First-principles data

TASK run on L21 FeCo₂Ga finished: D(E) averaged from about 0.4 eV below to about 0.4 eV above EF = 0.522 states/eV per atom, spin polarization near EF = -42.38 %, highest spin moment of any atom = 3.040 μB
DD-r2SCANH with spin-orbit coupling run on wolframite InTaO4 in P2/c finished: DD-r2SCANH minimum direct gap minus fundamental gap = 0.19 eV
r²SCAN run on Ba1 Mg3 in Fm3̄m, No. 225 finished: E_form = -0.01 eV per atom
r²SCAN run on ZrNi4B4 in P42/nmc finished: EFG Vzz (Zr) = -4.59 ×10²¹ V/m², EFG asymmetry parameter η at the Zr site = 0.00, Zr quadrupolar coupling magnitude = 19.5 MHz, highest ν_NQR(Zr) = 5.86 MHz, EFG Vzz (Ni) = 2.12 ×10²¹ V/m², EFG asymmetry parameter η at the Ni site = 0.19